compound & space group & functional & relative energy of the lowest competing CSP structure (this crystal = 0, both MLIP-relaxed) [meV per atom] \\
\hline
MgPd3TlSb (magnesium palladium thallium antimonide) & #156 & a learned potential & -12 \\